Simulation summary

Nb1 Si4 Ti1 (space group F222); DFT (PBEsol); cell volume V (24 atoms): 338.3 Å³
Al1 Zr7 (space group Fm-3m); r2SCAN meta-GGA; cell volume V: 715.5 Å³; number of atoms in the cell: 32; volume per atom: 22.36 Å³
defect chalcopyrite ZnGa2S4 (space group I-4); r2SCAN meta-GGA; cell volume V: 293.3 Å³; number of formula units Z: 2
Ge1 Si7 Ta1 W3 (space group P4mm); rVV10; cell volume V (12 atoms): 172.6 Å³; volume per atom: 14.38 Å³
B2 HfRu (space group Pm-3m); OFR2; cell volume V: 33.18 Å³; number of atoms in the cell: 2
Ga7P2Bi4Sb (space group R3m); MACE-MPA-0 (machine-learned potential); cell volume V (hexagonal axes): 1208 Å³; number of formula units Z: 3
Al1 Mo1 Pt1 (space group Cmmm); HISS+SOC (remark: doubtful: it relaxed to a cell whose proportions differ from the given one's by over 8%); cell volume V: 178.4 Å³; number of formula units Z: 4; volume per atom: 14.87 Å³
Be15 Cu8 Ga8 Sn1 Te32 (space group P-4); HSEsol; cell volume V: 1587 Å³; number of atoms in the cell: 64; volume per atom: 24.79 Å³
K2ScSbTe2S2 (space group P2/m); DFT (PBEsol); cell volume V (8 atoms): 231.7 Å³
NiC2N2S2 (space group C2/m); r2SCAN+rVV10; cell volume V: 217.8 Å³; number of formula units Z: 2
Ag1 B2 Li1 S4 (space group I-4); r2SCAN meta-GGA; cell volume V (16 atoms): 248.4 Å³
L12 FePd3; DFT (PBE); cell volume V (4 atoms): 58.78 Å³; volume per atom: 14.69 Å³
Cs3 Ta1 Te4 (space group I-43m); r2SCAN meta-GGA; cell volume V: 788.0 Å³; number of formula units Z: 2; volume per atom: 49.25 Å³
F4 K1 Mn1 (space group P21/c); r2SCAN+rVV10; cell volume V (24 atoms): 332.0 Å³
Ba1 O6 Sr1 Zr2 (space group Imm2); DFT (PBEsol); cell volume V: 284.7 Å³; number of formula units Z: 2; volume per atom: 14.24 Å³
Fe3AlGe2 (space group P6/mmm); r2SCAN meta-GGA; cell volume V (12 atoms): 176.0 Å³
Nb3 Ni1 W2 (space group Pmmm); HSE06 hybrid DFT; cell volume V (6 atoms): 97.18 Å³; volume per atom: 16.20 Å³
Nb1 Ni2 Si2 (space group I4/mmm); PET-OMat-S (machine-learned potential); cell volume V: 129.9 Å³; number of formula units Z: 2
MgWSe4 (space group P2/c); r2SCAN meta-GGA; cell volume V (12 atoms): 284.2 Å³; volume per atom: 23.69 Å³
Ba2 O8 V2 Zn1 (space group P21/c); PBE+U; cell volume V (Z = 4): 820.0 Å³; volume per atom: 15.77 Å³
stannite Ag2ZnSnS4; r2SCAN meta-GGA; cell volume V (16 atoms): 366.6 Å³
O5 Se1 Sn1 (space group C2/c); r2SCAN meta-GGA; cell volume V: 402.5 Å³; number of atoms in the cell: 28
Al1 O8 Ta2 Y1 (space group I-4); DFT (PBEsol); cell volume V (Z = 2): 256.5 Å³
palmierite-type Ba3Nb2O8; r2SCAN+rVV10; cell volume V (hexagonal axes): 668.1 Å³; number of atoms in the cell: 39
argutite (GeO2); PET-OMat-S+D3(BJ) (machine-learned potential); cell volume V: 57.56 Å³; number of formula units Z: 2
C2 N3 Ti5 (space group R-3m); PET-MAD-S 1.6 (machine-learned potential); cell volume V (hexagonal axes, Z = 3): 294.6 Å³; volume per atom: 9.819 Å³
La1 Pt3 Rh2 (space group Cmmm); MACE-MPA-0 (machine-learned potential); cell volume V: 224.0 Å³; number of atoms in the cell: 12
Cl2 N2 Si1 Sr2 (space group C2/m); SevenNet-0 (machine-learned potential); cell volume V (14 atoms): 322.8 Å³; volume per atom: 23.06 Å³
YScGeSiO7 (space group P1); DFT (PBE); cell volume V (11 atoms): 142.6 Å³; volume per atom: 12.97 Å³
Mg7 Pb1 (space group P-6m2); DFT (PBEsol); cell volume V (8 atoms): 184.6 Å³
N1 Sn4 (space group Cmmm); SCAN+rVV10; cell volume V: 229.1 Å³; number of formula units Z: 2; volume per atom: 22.91 Å³
La1 O4 Ta1 (space group P-4m2); SevenNet-0 (machine-learned potential); cell volume V: 74.72 Å³; number of atoms in the cell: 6; volume per atom: 12.45 Å³